formula	space group	system	method	result
AlNpF6	Fm-3m	-	DFT (r2SCAN)	magnetisation 0.33 T
NaY2AgSe4	P2/m	-1% uniaxial strain along [010]	DFT-PBEsol	calculated smallest direct gap 1.726 eV
Pd6Cu5Te	Immm	-	DFT (r2SCAN)	electrons per atom (filled shells, Te 5p) 4.0; band centre from the Fermi level (filled shells, Te 5p) -5.61 eV
MgNiPdZn	I-4m2	-	DFT (r2SCAN)	absorption of a small sphere in water (400 to 700 nm) 22 μm²/μm³; absorption of a small sphere in water (700 to 1350 nm) 4.9 μm²/μm³
K2RuCl6	C2/m	(100) facet, Cl termination above K, from the bulk band edges	hybrid DFT (HSE06)	surface ionization energy 6.80 eV
C8H4BrNO3	Pna2_1	-	r2SCAN+rVV10	energy above hull 232 meV/atom; cohesive energy 5.40 eV/atom; density 2.14 g/cm³
TiSnPtS6	P3m1	+1.6% biaxial strain in the (0001) plane	hybrid DFT (HSE06)	calculated band gap 0.93 eV
C7H5N3OS	P2_1/c	-	r2SCAN+rVV10	energy above hull 277 meV/atom; cohesive energy 5.09 eV/atom; density 1.61 g/cm³